Simulation summary

Formula	Symmetry	Method	Remark	Pugh's ratio B/G	Longitudinal sound velocity v_L [km s⁻¹]	Shear-wave speed c_s [km s⁻¹]	Mean sound velocity v_m [km s⁻¹]	T_D [K]	Minimal lattice thermal conductivity (k_min) [W/mK]
C24H22N4O6	P-1	r²SCAN+rVV10	-	2.32	4.17	2.18	2.44	350	1.1
Ca2La3N4	C2/m	DFT (r2SCAN)	metallic, and in good metals electrons carry most of the heat	1.67	5.34	3.08	3.42	376	0.87
Zr2GaSi	P2_1/m, #11	DFT (r2SCAN)	metallic, and in good metals electrons carry most of the heat	1.52	6.33	3.75	4.15	468	1.1
WRh8	I4/mmm	DFT (r2SCAN)	metallic, and in good metals electrons carry most of the heat	1.78	6.14	3.48	3.87	479	1.3